Computed values

When Cs1 Hg1 La1 S3 (Cmcm) is calculated with r2SCAN+rVV10, the energy above hull (E_hull) is 4 meV/atom, the cohesive energy per atom is 4.06 eV atom⁻¹, the density is 5.21 g/cm^3 and the formation energy with SOC is -1.572 eV atom⁻¹. We ran r2SCAN+rVV10 on As3 La8 Pd1 Te4 (R-3m) and found that its Fermi-level density of states g(E_F) in the presence of SOC is 0.47 per eV per atom. We ran BEEF-vdW on Fe3PtPdNi7 (Pmmm) (remark: doubtful: it includes the strain energy of another functional's geometry) and found that its formation energy is -0.06 eV atom⁻¹. When holes in Sr2SeS (P4/mmm) is calculated with HSE06 + spin-orbit coupling, the S at carrier concentration 1e+18 cm⁻³ and T = 900 K is 672 μV K⁻¹, the S at carrier concentration 1e+19 cm⁻³ and T = 900 K is 475 μV K⁻¹, the S at carrier concentration 1e+20 cm⁻³ and T = 900 K is 283 μV K⁻¹ and the S at carrier concentration 1e+21 cm⁻³ and T = 900 K is 134 μV K⁻¹. We ran r2SCAN on Nb6 Ru1 Ti2 (C2/m) and found that its unscreened Drude plasma energy is 4.32 eV, its smallest eigenvalue of the unscreened plasma frequency tensor is 4.02 eV, its lowest plasmon energy is 10.74 eV, its −ε′/ε″ (633 nm) is 0.16, its solar absorptance α_s (opaque) is 32 % and its luminous transmittance T_lum for a 10 nm thin film is 16 %. When In6 Mg5 (C2/m) is calculated with r2SCAN, the width of the photon-energy range with hyperbolic dispersion is 0.00 eV and the average interband dielectric loss factor ε″ over the 800–2500 nm band is 73. When MgAu6Zn12 (R-3) is calculated with r2SCAN, the absorptive part of the interband relative permittivity at 3 eV is 12 and the absorptive part of the interband relative permittivity at 5 eV is 3.3. When La2RhIn3 (Pmm2) is calculated with r2SCAN, the CIELAB lightness L* is 76, the CIE a* is 0.00, the b* coordinate in CIELAB colour space is 4 and the C* is 4. When Au1 Br2 Cl1 K4 (P2/m) is calculated with r2SCAN+rVV10, the energy above hull (E_hull) is 43 meV/atom, the cohesive energy per atom is 3.06 eV atom⁻¹, the density is 3.35 g/cm^3 and the formation energy with SOC is -1.568 eV atom⁻¹. When KTlCaCl4 (I4mm) is calculated with r2SCAN+rVV10 shifted to the HSE06 gap, the photon energy at which the direct absorption coefficient reaches 1 μm⁻¹ is 5.44 eV, the theoretical energy difference ΔE (absorption onset minus band gap) is 0.01 eV, the photon energy at which the direct absorption coefficient reaches 10 μm⁻¹ is 5.69 eV, the absorption coefficient at 589 nm from direct transitions is 0.00 per μm and the ideal solar cell efficiency for a 0.5 μm thick absorber with direct absorption only is 0.0 %. We ran r2SCAN on Bi4 Mg1 O8 (P-1) (ε_biax = -1% in the (001) plane) and found that its lowest zone-center optical phonon frequency (negative if imaginary) is 46.40 1/cm. When Al5 Ga1 Mn4 (C2/m) is calculated with r2SCAN, the C46 is 4.0 GPa.